ZnScGaO4 (R3m) by r2SCAN -> elastic stiffness constant C11 286 GPa, elastic stiffness constant C12 147 GPa, elastic stiffness constant C13 130 GPa, elastic stiffness constant C33 283 GPa, elastic stiffness constant C44 65.1 GPa, elastic stiffness constant C14 -7.8 GPa
SrFeBP2O8(OH)2 (C2/c) by r2SCAN+U -> elastic stiffness constant C46 -11.7 GPa
BaMgRhIn3 (Pmma) by r2SCAN -> elastic stiffness constant C11 78.1 GPa, elastic stiffness constant C12 55.4 GPa, elastic stiffness constant C13 24.8 GPa, elastic stiffness constant C22 68.0 GPa, elastic stiffness constant C23 38.2 GPa, elastic stiffness constant C33 56.4 GPa
ZrCo4P2 (P42/mnm) by r2SCAN -> elastic stiffness constant C11 304 GPa, elastic stiffness constant C12 165 GPa, elastic stiffness constant C13 130 GPa, elastic stiffness constant C33 362 GPa, elastic stiffness constant C44 119 GPa, elastic stiffness constant C66 140 GPa
Mg5MoRh6 (Immm) by r2SCAN -> elastic stiffness constant C44 84.7 GPa, elastic stiffness constant C55 61.0 GPa, elastic stiffness constant C66 80.2 GPa
La2ZnGa10 (I4/mmm) by r2SCAN -> elastic stiffness constant C11 88.3 GPa, elastic stiffness constant C12 80.5 GPa, elastic stiffness constant C13 43.7 GPa, elastic stiffness constant C33 146 GPa, elastic stiffness constant C44 55.2 GPa, elastic stiffness constant C66 27.7 GPa
Mg(O2)F2 (C2/m) by r2SCAN+rVV10 -> elastic stiffness constant C46 1.0 GPa
BaRh4As12 (Im-3) by r2SCAN -> elastic stiffness constant C11 224 GPa, elastic stiffness constant C12 65.8 GPa, elastic stiffness constant C44 65.8 GPa
Zn7Al5 (C2/m) by r2SCAN -> elastic stiffness constant C44 6.9 GPa, elastic stiffness constant C55 16.2 GPa, elastic stiffness constant C66 14.5 GPa, elastic stiffness constant C15 6.6 GPa, elastic stiffness constant C25 -0.5 GPa, elastic stiffness constant C35 12.4 GPa
CrN (P63/mmc) by r2SCAN -> elastic stiffness constant C11 474 GPa, elastic stiffness constant C12 115 GPa, elastic stiffness constant C13 112 GPa, elastic stiffness constant C33 704 GPa, elastic stiffness constant C44 156 GPa
Y2Ni2In (Cmmm) by r2SCAN -> elastic stiffness constant C11 118 GPa, elastic stiffness constant C12 67.7 GPa, elastic stiffness constant C13 73.8 GPa, elastic stiffness constant C22 136 GPa, elastic stiffness constant C23 54.2 GPa, elastic stiffness constant C33 113 GPa
RbV5S8 (Cm) by r2SCAN -> elastic stiffness constant C11 117 GPa, elastic stiffness constant C12 34.8 GPa, elastic stiffness constant C13 35.7 GPa, elastic stiffness constant C22 144 GPa, elastic stiffness constant C23 38.5 GPa, elastic stiffness constant C33 115 GPa
LiZrCoSn (F-43m) by r2SCAN -> elastic stiffness constant C11 225 GPa, elastic stiffness constant C12 78.1 GPa, elastic stiffness constant C44 86.7 GPa
Ni3OF5 (Amm2) by r2SCAN+U -> elastic stiffness constant C11 226 GPa, elastic stiffness constant C12 93.6 GPa, elastic stiffness constant C13 85.6 GPa, elastic stiffness constant C22 233 GPa, elastic stiffness constant C23 29.7 GPa, elastic stiffness constant C33 237 GPa
CuSbS2 (C2/c) by r2SCAN -> elastic stiffness constant C46 0.4 GPa
CdZn2Se3 (Cc) by r2SCAN+rVV10 -> elastic stiffness constant C44 20.7 GPa, elastic stiffness constant C55 20.0 GPa, elastic stiffness constant C66 26.8 GPa, elastic stiffness constant C15 9.4 GPa, elastic stiffness constant C25 -8.7 GPa, elastic stiffness constant C35 0.2 GPa